Computed values

[r2SCAN] Mg3Pd2Cu (P4/mmm): ΔE_f = -0.5 eV/atom
[r2SCAN] Cd2ZnSeSTe (C2): ΔE_f = -0.7 eV/atom
[OFR2] ZnCd2Hg2Se2Te3 (Cm) (remark: doubtful: it includes the strain energy of another functional's geometry): ΔE_f = -0.4 eV/atom
[r2SCAN] Ti2Ru2PtTe (I-4m2): ΔE_f = -0.6 eV/atom
[HSE06] La2PtMgN (P4/mmm): ΔE_f = -1.0 eV/atom
[HSEsol] Ba2In2Se5 (Pbca): ΔE_f = -1.5 eV/atom
[r2SCAN] Sc5MnRh6 (Immm): ΔE_f = -1.0 eV/atom
[PET-OMat-S (machine-learned potential)] Fe2PtAlC (P4/mmm): ΔE_f = -0.1 eV/atom
[r2SCAN] Cr3Ru (P4/mmm): ΔE_f = 0.1 eV/atom
[PBEsol] La3ZnSn2 (P4/mmm): ΔE_f = -0.6 eV/atom
[r²SCAN+rVV10] La2Cu2In (P4/mbm): ΔE_f = -0.4 eV/atom
[PET-OMAD-S (machine-learned potential)] Mg3Hg2Se5 (R3m): ΔE_f = -0.8 eV/atom
[r2SCAN] CeMgSn2 (I-42m): ΔE_f = -0.6 eV/atom
[vdW-DF3-opt2] RbFeMo2O8 (rubidium iron molybdate) (P-3m1): ΔE_f = -2.0 eV/atom
[r2SCAN] palladseite (Pd17Se15), no spin: ΔE_f = -0.4 eV/atom
[r2SCAN] Mo2IrNi (Pmmm): ΔE_f = -0.1 eV/atom